| Compound | Symmetry | Functional | Result |
|---|---|---|---|
| Tl3AsS4 fangite | - | HSE06 | cell volume 957.4 Å³; number of formula units Z 4; volume per atom 29.92 Å³ |
| Cd2Zn3S5 | Cm, No. 8 | r2SCAN | conventional cell volume 433.8 Å³; number of formula units Z 2 |
| Sc6Ru3Pd2 | Immm, No. 71 | PET-OMat-S (machine-learned potential) | conventional cell volume (Z = 2) 403.3 Å³ |
| BiRhTe | Pca21 | r2SCAN | unit cell volume 283.3 Å³; number of formula units Z 4 |
| CuFeCoAu | Pmm2, No. 25 | EAM (force field) | cell volume (Z = 1) 50.81 Å³ |
| CoCu | Pm-3m, No. 221 | PET-OMat-S (machine-learned potential) | unit-cell volume 22.66 Å³; number of atoms in the cell 2 |
| LiSrV2F11 | I4/m, No. 87 | PBE+U | unit cell volume (Z = 4) 675.6 Å³ |
| Sb2S2Se | R-3m | optB86b-vdW | conventional cell volume (hexagonal axes) 378.4 Å³; number of formula units Z 3 |